Simulation summary

Ni2 Te1 (Cmcm) was studied in r2SCAN+rVV10, where its unit-cell volume (Z = 4) equals 208.9 Å³. Within r2SCAN, Al1 C1 Co4 Mn3 (Pmmm) is found to have a volume of the unit cell (9 atoms) of 101.1 Å³. Ba2CdSe3 (Pnma) was studied in r2SCAN+rVV10, where its cell volume V (Z = 4) equals 746.6 Å³. double perovskite Cs2NaYBr6 was studied in PBEsol, where its volume of the conventional unit cell equals 1415 Å³, its number of atoms in the cell equals 40 and its volume per atom equals 35.37 Å³. Within r2SCAN+rVV10, CsTiI3 (P63/mmc) is found to have a cell volume V of 388.5 Å³ and a number of atoms in the cell of 10. FeB-type TiSi was studied in r2SCAN, where its conventional cell volume (Z = 4) equals 117.9 Å³. In2 N1 P1 (P-4m2) was studied in PBE, where its unit cell volume (Z = 2) equals 165.9 Å³ and its volume per atom equals 20.73 Å³. Within PET-OMat-S (machine-learned potential), ordered CuSe0.5Te0.5 (P-6m2) is found to have a volume of the conventional unit cell of 75.87 Å³, a number of atoms in the cell of 4 and a volume per atom of 18.97 Å³.